Simulation summary

| crystal | symmetry | method | result |
|---|---|---|---|
| NaTl3Cr2O8 | P-3m1 | DFT-r2SCAN | cell volume V (Z = 1) 228.9 Å³ |
| ZrIr₅ | Cmmm | DFT-r2SCAN | cell volume V 181.3 Å³; number of atoms in the cell 12; volume per atom 15.11 Å³ |
| WMoCuPt | Pmmm | PET-OMAD-S (machine-learned potential) | cell volume V (4 atoms) 57.04 Å³ |
| KNaTeCl₆ | P312 | DFT-PBEsol | cell volume V 280.0 Å³; number of formula units Z 1 |
| TaB | Fm-3m | PET-OMAD-S (machine-learned potential) | cell volume V (Z = 4) 95.37 Å³ |
| CaCu₂Al | R3̄m | r²SCAN+D4 | cell volume V (hexagonal axes, 12 atoms) 228.0 Å³ |
| La₂ScAlO₆ | C2/m | DFT-r2SCAN | cell volume V 241.3 Å³; number of atoms in the cell 20 |
| ScFe2Si2 | I4/mmm | DFT-r2SCAN | cell volume V 143.7 Å³; number of atoms in the cell 10 |
| ZrRhAs | F4̄3m | PET-MAD-S 1.6 (machine-learned potential) | cell volume V (12 atoms) 226.0 Å³; volume per atom 18.84 Å³ |
| Li3TaO4 | I-43m | DFT-r2SCAN | cell volume V 593.9 Å³; number of formula units Z 8 |
| ZnO | Cmc21 | DFT-PBEsol | cell volume V 94.86 Å³; number of atoms in the cell 8 |
| BiSb3S4TeSe | Cm | optPBE-vdW | cell volume V (Z = 2) 565.1 Å³ |
| Ta3Pt | Pm-3n | DFT-r2SCAN | cell volume V 137.7 Å³; number of atoms in the cell 8 |
| Ge₂SnS₃ | Pmmn | AM05 | cell volume V 258.2 Å³; number of atoms in the cell 12 |
| Ca₅Cu₂N₄ | P4/ncc | DFT-r2SCAN | cell volume V (44 atoms) 782.3 Å³; volume per atom 17.78 Å³ |
| ZnGaSn | Fmmm | DFT-PBEsol | cell volume V 482.8 Å³; number of formula units Z 8 |